Calculated properties

Formula & Space group & Functional & Result \\
\hline
Li3PuS4 & P2/c & r2SCAN meta-GGA & energy separation to the next valence band of the same spin 0.01 eV \\
LiMn3F7 & Cmcm & r²SCAN+U & energy separation to the next valence band of the same spin 0.00 eV \\
rhombohedral Ce$_3$K$_4$PuS$_8$ & No. 166 & r²SCAN+rVV10 & energy separation to the next valence band of the same spin 0.00 eV; E$_{VBM}$ − E$_{VBM}$(opposite spin) 0.05 eV \\
SrCoGe2O6 & C2/c & r²SCAN+U & energy separation to the next valence band of the same spin 0.00 eV \\
orthorhombic Cu$_2$F$_7$Li$_3$ & No. 36 & r2SCAN meta-GGA & energy separation to the next valence band of the same spin 0.00 eV \\
monoclinic O$_7$P$_2$V$_2$ & No. 12 & r²SCAN+U & energy separation to the next valence band of the same spin 0.00 eV \\
Cr2GeVS6 & R3 & r2SCAN meta-GGA & energy separation to the next valence band of the same spin 0.05 eV \\
rhombohedral FeNiO$_8$P$_2$ & No. 146 & r²SCAN+U & energy separation to the next valence band of the same spin 0.03 eV \\
trigonal Bi$_2$EuMg$_2$ & No. 164 & r²SCAN+rVV10 & energy separation to the next valence band of the same spin 0.00 eV \\
trigonal Cl$_6$PbTlU & No. 163 & r²SCAN+U & energy separation to the next valence band of the same spin 0.00 eV; E$_{VBM}$ − E$_{VBM}$(opposite spin) 2.33 eV \\
tetragonal F$_6$FeMg$_2$ & No. 136 & r²SCAN+U & energy separation to the next valence band of the same spin 0.00 eV; E$_{VBM}$ − E$_{VBM}$(opposite spin) 1.84 eV \\
tetragonal SrCoCmO$_4$ & No. 107 & r²SCAN+U & energy separation to the next valence band of the same spin 0.00 eV \\
rhombohedral O$_{12}$Os$_3$Rb$_2$Ta & No. 166 & r2SCAN meta-GGA & energy separation to the next valence band of the same spin 0.01 eV \\
monoclinic Cs$_3$PuO$_4$(OH)$_2$·3H$_2$O & No. 15 & r2SCAN meta-GGA & energy separation to the next valence band of the same spin 0.00 eV; E$_{VBM}$ − E$_{VBM}$(opposite spin) 0.12 eV \\
orthorhombic O$_7$ReSm$_3$ & No. 38 & r2SCAN meta-GGA & energy separation to the next valence band of the same spin 0.08 eV \\
tetragonal CrO$_4$Tb & No. 88 & r²SCAN+U & energy separation to the next valence band of the same spin 1.50 eV \\